DFT results

When La3Ag2NiGa2Sn (space group Imm2) is calculated with r2SCAN+rVV10, the unit-cell volume is 824.1 Å³ and the number of atoms in the cell is 36.
When SnGe3 (space group R3m) is calculated with PET-OMat-S (machine-learned potential), the cell volume V (hexagonal axes) is 324.9 Å³, the number of formula units Z is 3 and the volume per atom is 27.08 Å³.